| crystal | symmetry | theory | EFG Vzz (Rb) [×10²¹ V/m²] | (Vxx − Vyy)/Vzz at the Rb site | absolute value of eQV_zz/h at the rubidium nucleus [MHz] | maximum rubidium nuclear quadrupole resonance (NQR) frequency [MHz] | EFG Vzz (Li) [×10²¹ V/m²] | EFG Vzz (Ti) [×10²¹ V/m²] |
|---|---|---|---|---|---|---|---|---|
| I6LiRbTi | P312 | r2SCAN+rVV10 | -1.95 | 0.00 | 6.29 | 3.15 | 0.00 | -0.21 |